Computed values

amorphous Ag13P9Te73Se5 by r2SCAN+rVV10 (remark: a learned potential made the glass; this method failed its lab check; its conductivities tend to be low) -> vibrational thermal conductivity at 600 K in the Allen–Feldman model 0.160 W/m·K